First-principles data

* (001)-oriented ordered CdTe0.5S0.5 surface (space group I-42d), a half layer of Cd termination above TeS, from the bulk band edges: r2SCAN+rVV10 surface ionization energy 5.49 eV
* Cu2Y3GdO8 (space group Amm2): CHGNet 0.3.0 (machine-learned potential) volume 12.7 Å³/atom
* Ti2AsTe2 (space group R-3m): r2SCAN+rVV10 quadrupole coupling size (As) 3.61 MHz, highest NQR line (As) 1.80 MHz, field gradient Vzz (Te) -10.3 ×10²¹ V/m², field gradient's asymmetry (Te) 0.00
* La6CuAuAl6Si4 (space group P-62m): DFT (r2SCAN) density of states within about 0.4 eV of the Fermi level 0.441 states/eV per atom